{"formula": "4H-Ag", "case": "-1.2% uniaxial strain along [11-20]", "xc": "TM", "density of states within about 0.2 eV of the Fermi level [states/eV per atom]": 0.275, "mean Fermi velocity [10⁵ m/s]": 13.44, "uniaxial stress, positive in tension [GPa]": -1.376}
{"formula": "MnS₂", "sg": "R3̄m, rhombohedral", "xc": "rev-vdW-DF2", "density of states within about 0.2 eV of the Fermi level [states/eV per atom]": 0.492, "spin polarisation near the Fermi level [%]": -17.08, "largest spin moment on one atom [μB]": 2.731, "lab value": "MnS2 (Pa-3): ordered moment = 5 μB (for Mn, 4.2 K)"}
{"formula": "AgAu", "sg": "P6̄m2, hexagonal", "xc": "LDA", "density of states within about 0.2 eV of the Fermi level [states/eV per atom]": 0.290, "mean Fermi velocity [10⁵ m/s]": 12.51}
{"formula": "NbRu₂Ta₂W", "sg": "Cmmm, orthorhombic", "case": "-3% uniaxial strain along [001]", "xc": "r²SCAN+SOC", "density of states within about 0.2 eV of the Fermi level [states/eV per atom]": 0.617}
{"formula": "IrNb₅Rh₄", "sg": "P4/mmm, tetragonal", "case": "(110)-oriented surface, 8.0 Å film", "xc": "HSE06", "density of states within about 0.2 eV of the Fermi level [states/eV per atom]": 0.776}
{"formula": "P₂ScTi₂Zr", "sg": "I4mm, tetragonal", "xc": "HSE12s", "density of states within about 0.2 eV of the Fermi level [states/eV per atom]": 0.499}
{"formula": "RhTa", "sg": "Cmcm, orthorhombic", "xc": "PBEsol", "density of states within about 0.2 eV of the Fermi level [states/eV per atom]": 0.731, "mean Fermi velocity [10⁵ m/s]": 3.781, "Drude plasma energy (mean over directions) [eV]": 4.662, "resistivity times mean free path, ρλ (mean over directions) [10⁻¹⁶ Ω m²]": 10.57, "energy relative to the P4/mmm structure [meV/atom]": 41.53}
{"formula": "AgCuZr₄", "sg": "P4/mmm, tetragonal", "case": "on the lattice of Zr4AuAg", "xc": "LDA", "density of states within about 0.2 eV of the Fermi level [states/eV per atom]": 0.740}
{"formula": "HfIrPdSc", "sg": "F4̄3m, cubic", "xc": "r2SCAN", "density of states within about 0.2 eV of the Fermi level [states/eV per atom]": 0.580, "mean Fermi velocity [10⁵ m/s]": 5.060}
{"formula": "InAl4N2As3", "sg": "I-4m2", "case": "on the lattice of GaAl4N2As3", "xc": "HSE06", "density of states within about 0.2 eV of the Fermi level [states/eV per atom]": 0.072}
{"formula": "Sn2Se", "sg": "P63/mmc", "xc": "LAK", "remark": "doubtful", "density of states within about 0.2 eV of the Fermi level [states/eV per atom]": 0.435}
{"formula": "TiV₄W", "sg": "F4̄3m, cubic", "case": "+1% biaxial strain in the (001) plane", "xc": "TM", "density of states within about 0.2 eV of the Fermi level [states/eV per atom]": 1.589, "energy relative to the unstrained cell [meV/atom]": 1.693, "mean in-plane stress, positive in tension [GPa]": 2.118}
{"formula": "B2 WMo", "sg": "Pm-3m", "case": "-1% biaxial strain in the (001) plane", "xc": "PBEsol", "density of states within about 0.2 eV of the Fermi level [states/eV per atom]": 0.522, "mean Fermi velocity [10⁵ m/s]": 6.457, "energy relative to the unstrained cell [meV/atom]": 5.596, "mean in-plane stress, positive in tension [GPa]": -5.832}
{"formula": "HfSi₂", "case": "(0001) film, about 11 Å thick, with V for the outermost Hf", "xc": "HSE06", "density of states within about 0.2 eV of the Fermi level [states/eV per atom]": 0.259, "spin polarisation near the Fermi level [%]": -22.38, "largest spin moment on one atom [μB]": 1.818}
{"formula": "AlCoTi", "sg": "I4mm, tetragonal", "case": "-0.5% uniaxial strain along [001]", "xc": "PBEsol", "density of states within about 0.2 eV of the Fermi level [states/eV per atom]": 0.941, "mean Fermi velocity [10⁵ m/s]": 2.270, "Drude plasma energy (mean over directions) [eV]": 3.453, "Drude plasma energy (in the basal plane) [eV]": 3.318, "Drude plasma energy (along c) [eV]": 3.708, "resistivity times mean free path, ρλ (mean over directions) [10⁻¹⁶ Ω m²]": 12.43}
{"formula": "Ir5Pt", "sg": "Cmmm", "xc": "HSE06", "density of states within about 0.2 eV of the Fermi level [states/eV per atom]": 0.811}